First-principles data

| compound | space group | functional | result |
|---|---|---|---|
| tetragonal Al1 O6 Rh2 | P4_2/mnm, #136 | r2SCAN meta-GGA | formation energy -1.52 eV per atom |
| monoclinic B1 Ga1 Na2 O4 | P2_1/c, #14 | r2SCAN meta-GGA | density 3.74 g/cm³; cohesive energy 5.01 eV/atom |